monoclinic YCo3O6 (10-1) [C2/m], top layer 3 O, then YCo3
functional: r²SCAN+U
filled surface states above valence top: 0.47 eV
empty surface states below conduction bottom: 0.41 eV
tensile surface stress averaged over directions: 1.2 N/m